[r2SCAN with HSE06 band edges] Zn4O(AsO4)2 [No. 14], nitrogen atom occupying an oxygen lattice site (N_O), 4e Wyckoff site, (x, y, z) = (0.28, 0.18, 0.15): no. of unpaired e⁻ (charge +1) = 2, no. of unpaired e⁻ (charge 0) = 1, no. of unpaired e⁻ (charge -1) = 0.00
[r2SCAN with HSE06 band edges] Sr-hardystonite (Sr2ZnSi2O7), vacant oxygen site (Va_O), 4e Wyckoff site, (x, y, z) = (0.36, 0.86, 0.74) (remark: further charges may be stable): no. of unpaired e⁻ (charge +2) = 0.00, no. of unpaired e⁻ (charge +1) = 1, no. of unpaired e⁻ (charge 0) = 0.00